tungsten silicide W7Si3 (P4/nmm, no. 129) by r2SCAN => calculated density 15.42 g/cm3, energy relative to the most stable decomposition products 2 meV/atom, energy of cohesion 7.12 eV atom⁻¹, N(EF) 0.27 per eV per atom
Sc-Ti-Al compound Sc2TiAl (Pbcm, no. 57) by r2SCAN => calculated density 3.38 g/cm3, energy relative to the most stable decomposition products 23 meV/atom, energy of cohesion 4.36 eV atom⁻¹, N(EF) 0.62 per eV per atom
amorphous Zn69W17Ga14 oxide by r2SCAN+rVV10 (remark: a learned potential made the glass) => mass density (ρ) 5.88 g/cm3
In3SbSe2 (Amm2, no. 38) by r2SCAN+rVV10 => calculated density 4.99 g/cm3, energy of cohesion 3.10 eV atom⁻¹
scandium telluride Sc2Te3 (R-3c, no. 167) by r2SCAN => calculated density 5.128 g/cm3, ⟨dNN⟩ 2.914 Å, unit-cell edge length a 7.278 Å, c lattice constant 20.02 Å, mean distance between the tellurium site and the 4 closest atoms 2.929 Å [measured: Sc2Te3 (phase not stated): density = 5.29 g/cm³]
Mg-Ga compound MgGa (Cmmm, no. 65) by r2SCAN => calculated density 4.212 g/cm3, ⟨dNN⟩ 2.760 Å, unit-cell edge length a 6.276 Å, cell parameter along the b axis 7.678 Å, c lattice constant 3.077 Å, mean distance between the gallium site and the 11 closest atoms 2.936 Å
zeta-phase Ta4C3 by r2SCAN => calculated density 14.69 g/cm3, energy relative to the most stable decomposition products -3 meV/atom, energy of cohesion 8.48 eV atom⁻¹, N(EF) 0.20 per eV per atom
amorphous Sb57Te35In8 by r2SCAN+rVV10 (remark: a learned potential made the glass) => mass density (ρ) 6.104 g/cm3, Young's modulus of elasticity 27.664 GPa, average CN 2.972, average nearest-neighbor bond length 2.920 Å, energy of formation 0.015 eV atom⁻¹
Be2PH (P21/c, no. 14) by r2SCAN+rVV10 => calculated density 1.97 g/cm3, energy relative to the most stable decomposition products 2 meV/atom, energy of cohesion 3.65 eV atom⁻¹
titanium niobium carbide TiNbC2 (P-6m2, no. 187) by r2SCAN => calculated density 5.417 g/cm3, ⟨dNN⟩ 2.111 Å, unit-cell edge length a 3.657 Å, c lattice constant 4.363 Å, mean distance between the titanium site and the 5 closest atoms 2.139 Å
amorphous S52Ge28Se20 by r2SCAN+rVV10 (remark: a learned potential made the glass) => mass density (ρ) 3.05 g/cm3
GeSi13C14 (Pmm2, no. 25) by r2SCAN+rVV10 => calculated density 3.45 g/cm3, energy relative to the most stable decomposition products 26 meV/atom, energy of cohesion 6.51 eV atom⁻¹
cobalt nickel boride CoNi2B (Pnma, no. 62) by r2SCAN => calculated density 8.40 g/cm3, energy relative to the most stable decomposition products 55 meV/atom, energy of cohesion 5.22 eV atom⁻¹, N(EF) 0.64 per eV per atom
SrPdFeP2 (F222) by PBEsol => calculated density 5.853 g/cm3, ⟨dNN⟩ 2.508 Å, unit-cell edge length a 5.612 Å, cell parameter along the b axis 5.616 Å, c lattice constant 11.23 Å, mean distance between the phosphorus site and the 4 closest atoms 2.330 Å
Ti-W-Al compound TiW5Al2 (P-4m2, no. 115) by r2SCAN => calculated density 13.76 g/cm3, ⟨dNN⟩ 2.553 Å, unit-cell edge length a 5.003 Å, c lattice constant 4.924 Å, mean distance between the tungsten site and the 14 closest atoms 2.891 Å
scandium tungsten nitride Sc2WN4 (P-3m1, no. 164) by r2SCAN => calculated density 5.91 g/cm3, energy of cohesion 6.40 eV atom⁻¹
Cu2HgSiTe3Se (Cm) by r2SCAN+rVV10 => calculated density 6.49 g/cm3, energy relative to the most stable decomposition products 23 meV/atom, energy of cohesion 3.18 eV atom⁻¹
amorphous In2O3-GeO2-ZrO2 (36.9 mol% GeO2 and 9.2 mol% ZrO2, balance In2O3) by r2SCAN+rVV10 (remark: a learned potential made the glass) => mass density (ρ) 6.215 g/cm3, Young's modulus of elasticity 99.072 GPa, mean cationic coordination number ⟨CN⟩ 5.448, average nearest-neighbor bond length 2.087 Å, energy of formation -1.904 eV atom⁻¹
amorphous Se79Ga21 by r2SCAN+rVV10 (remark: a learned potential made the glass) => mass density (ρ) 4.473 g/cm3, Young's modulus of elasticity 19.202 GPa, average CN 2.582, average nearest-neighbor bond length 2.402 Å, energy of formation -0.256 eV atom⁻¹
calcium nickel oxide Ca2Ni9O13 (C2/m, no. 12) by r2SCAN+U => calculated density 5.79 g/cm3